1. PbLiCl3 [#161]: r2SCAN+rVV10 magnetization M 0.00 μB per atom
2. EuMn2As2 [P-3m1]: r2SCAN+SOC (remark: not the ground state) magnetization M 2.57 μB per atom
3. Na2CN2 [#12]: DFT-r2SCAN magnetization M 0.00 μB per atom
4. Na2NiTeO6 [P-31c]: r2SCAN+U magnetization M 0.00 μB per atom
5. VRb2Cl2Br4 [#139], up-up-down spin configuration: DFT-PBEsol magnetization M 0.04 μB per atom
6. InMoN2 [P-3m1]: DFT-r2SCAN magnetization M 0.00 μB per atom
7. MgBi2Te4 [#166]: r2SCAN+rVV10 magnetization M 0.00 μB per atom
8. FeNi5O6 [#12]: r2SCAN+U (remark: the magnetic order is undecided) magnetization M 0.00 μB per atom
9. Zn2MnSrBaAs2O2 [#107], +1% (001) biaxial strain: BEEF-vdW magnetization M 0.54 μB per atom
10. ordered MgTe0.75S0.25 [#121]: HSE06+D3 magnetization M 0.00 μB per atom
11. Mg2PuIrO8 [Cmmm]: DFT-r2SCAN magnetization M 0.00 μB per atom
12. PuFe2AsN [Cmcm]: DFT-r2SCAN magnetization M 0.22 μB per atom
13. CaPbTe2 [R-3m]: r2SCAN+rVV10 magnetization M 0.00 μB per atom
14. Al3CrLa2 [#194]: N12 magnetization M 0.44 μB per atom
15. VBaAs2O8 [#12], under 15 GPa pressure: DFT-PBEsol magnetization M 0.08 μB per atom
16. Pm3Ag2 [P4/mmm]: DFT-r2SCAN (remark: 4f moments left out) magnetization M 0.00 μB per atom
17. Co6AlGa [P4/mmm], -0.75% biaxial strain in the (110) plane: DFT-r2SCAN magnetization M 1.18 μB per atom
18. La8Ir3AsTe4 [R-3m]: r2SCAN+rVV10 magnetization M 0.04 μB per atom
19. Ti4La5O15 [#14]: r2SCAN+U magnetization M 0.04 μB per atom
20. RhZnBa2O6 [#225]: DFT-r2SCAN magnetization M 0.00 μB per atom
21. ZrNbGe [Pnma]: DFT-r2SCAN magnetization M 0.00 μB per atom
22. Ti3CoSe6 [#148]: DFT-r2SCAN magnetization M 0.00 μB per atom
23. IrCsO4 [#88]: DFT-r2SCAN magnetization M 0.00 μB per atom
24. Ga2O3 [Immm]: DFT-r2SCAN magnetization M 0.00 μB per atom